| Crystal | Space group | Theory | Result |
|---|---|---|---|
| La$_8$P$_4$S$_3$ | C2/m | BEEF-vdW | unit cell volume 850.8 Å³; number of formula units Z 2 |
| Fe-Pt-Ni compound Fe$_4$Pt$_4$Ni$_5$ | I4/m | PET-OMat-S (machine-learned potential) | unit cell volume (26 atoms) 333.9 Å³ |
| CoMnIn$_2$O$_6$ (cobalt manganese indium oxide) | Pm | r2SCAN+U | unit cell volume (20 atoms) 229.8 Å³ |
| Li27Mg6Mn5N22 | P1 | r2SCANh | unit cell volume 592.2 Å³; number of atoms in the cell 60 |
| Ir-Ni compound Ir$_3$Ni$_5$ | Cmmm | DFT-PBEsol | unit cell volume 189.4 Å³; number of formula units Z 2 |
| NaFe3AlSi | Immm | DFT-PBE | unit cell volume (Z = 4) 353.5 Å³; volume per atom 14.73 Å³ |
| KTe (potassium telluride) | P6$_3$/mmc | DFT-r2SCAN | unit cell volume 336.8 Å³; number of atoms in the cell 8 |
| Li$_2$AcInSe$_3$S | Cm | DFT-r2SCAN | unit cell volume (Z = 2) 392.4 Å³; volume per atom 24.53 Å³ |
| Mo-Ni compound MoNi$_3$ | P6$_3$/mmc | SevenNet-l3i5 (machine-learned potential) | unit cell volume (Z = 2) 95.06 Å³ |
| NiCoO3 | R3 | r2SCAN+rVV10 | unit cell volume (hexagonal axes, Z = 6) 257.7 Å³ |
| PtPdSi$_2$ (platinum palladium silicide) | Pmc2$_1$ | DFT-PBEsol | unit cell volume 118.2 Å³; number of formula units Z 2; volume per atom 14.78 Å³ |
| Ag2HfSiO5 | Cmcm | DFT-r2SCAN | unit cell volume 462.6 Å³; number of formula units Z 4 |
| MoS2 | R3m | DFT-PBE | unit cell volume (hexagonal axes, Z = 3) 195.8 Å³ |
| GeSiO$_4$ | P-42$_1$m | r2SCAN+D3(BJ)-ATM | unit cell volume 101.8 Å³; number of formula units Z 2 |
| V-Co compound VCo$_3$ | P6$_3$/mmc | LAK | unit cell volume 294.2 Å³; number of atoms in the cell 24 |
| CaCu$_2$Ge$_2$ (calcium copper germanide) | P4/nmm | DFT-r2SCAN | unit cell volume (Z = 2) 172.5 Å³ |
| CaCN$_2$ | R-3m | DFT-PBEsol | unit cell volume (hexagonal axes, 12 atoms) 171.7 Å³ |
| HfTi$_2$GeO$_8$ | Cmmm | DFT-r2SCAN | unit cell volume 255.7 Å³; number of formula units Z 2; volume per atom 10.66 Å³ |
| SnSrTi2O6 | Amm2 | DFT-PBE | unit cell volume 256.2 Å³; number of formula units Z 2; volume per atom 12.81 Å³ |
| Ca$_4$CoO$_5$ (calcium cobalt oxide) | P3m1 | DFT-r2SCAN | unit cell volume 267.2 Å³; number of formula units Z 2 |
| Pt-Cu compound Pt$_4$Cu$_5$ | I4/mmm | DFT-r2SCAN | unit cell volume 238.1 Å³; number of atoms in the cell 18; volume per atom 13.23 Å³ |
| AgAl2Au | Cmmm | PET-OMat-S (machine-learned potential) | unit cell volume 139.3 Å³; number of formula units Z 2 |
| TiV$_3$O$_8$ (titanium vanadium oxide) | Immm | DFT-PBE | unit cell volume 488.0 Å³; number of formula units Z 4; volume per atom 10.17 Å³ |
| CdCl2 | R-3m | DFT (LDA) | unit cell volume (hexagonal axes, Z = 3) 210.9 Å³; volume per atom 23.43 Å³ |